Simulation summary

B3 zinc oxide, In_Zn, Δμ at the growth limit of lowest defect ΔH_f by r²SCAN with HSE06 band edges (remark: further charges may be stable) => defect formation energy of the +1 charge state for E_F at the valence band edge -1.79 eV
Ag2CdSiTe4 [#121], Te_Cd, Δμ at the growth limit of lowest defect ΔH_f by r²SCAN+rVV10 with HSE06 band edges => defect formation energy of the +1 charge state for E_F at the valence band edge 0.84 eV, defect formation energy of the 0 charge state for E_F at the valence band edge 0.93 eV, defect formation energy of the -1 charge state for E_F at the valence band edge 1.72 eV, defect formation energy of the -2 charge state for E_F at the valence band edge 2.73 eV
OsTe2 [Pnnm], O on Te's site, in the growth that favours it most by r²SCAN with HSE06 band edges (remark: further charges may be stable) => defect formation energy of the +3 charge state for E_F at the valence band edge 3.48 eV, defect formation energy of the +2 charge state for E_F at the valence band edge 3.42 eV, defect formation energy of the +1 charge state for E_F at the valence band edge 3.52 eV, defect formation energy of the 0 charge state for E_F at the valence band edge 3.48 eV, defect formation energy of the -1 charge state for E_F at the valence band edge 4.42 eV, defect formation energy of the -3 charge state for E_F at the valence band edge 6.70 eV
Ca2Al2O5 [Fmmm], interstitial H, in the growth that favours it most by r²SCAN with HSE06 band edges => defect formation energy of the +1 charge state for E_F at the valence band edge -1.06 eV, defect formation energy of the -1 charge state for E_F at the valence band edge 4.79 eV
CdZn4Se4S [#44], In_Cd, Δμ at the growth limit of lowest defect ΔH_f by r²SCAN with HSE06 band edges (remark: further charges may be stable) => defect formation energy of the +1 charge state for E_F at the valence band edge -1.23 eV, defect formation energy of the -1 charge state for E_F at the valence band edge 3.69 eV
TaI2Cl3 [P-1], Cl vacancy, site 2i at 0.27 0.0 0.25, in equilibrium with the phases into which the crystal would decompose by r²SCAN+rVV10 with HSE06 band edges (remark: further charges may be stable) => defect formation energy of the +1 charge state for E_F at the valence band edge -0.64 eV, defect formation energy of the 0 charge state for E_F at the valence band edge 1.00 eV
beta-lithium orthotantalate, C_O, Wyckoff position 8f (0.17, 0.38, 0.86), at the chemical potential limit most favorable to the defect by r²SCAN with HSE06 band edges => defect formation energy of the +4 charge state for E_F at the valence band edge -7.36 eV, defect formation energy of the +3 charge state for E_F at the valence band edge -3.93 eV, defect formation energy of the +1 charge state for E_F at the valence band edge 1.96 eV, defect formation energy of the -1 charge state for E_F at the valence band edge 7.90 eV, defect formation energy of the -2 charge state for E_F at the valence band edge 11.35 eV
Al2Se3 [Cc], Al on Se's site, site 4a at 0.15 0.25 0.89, in the growth that favours it most by r²SCAN+rVV10 with HSE06 band edges (remark: further charges may be stable) => defect formation energy of the -3 charge state for E_F at the valence band edge 10.65 eV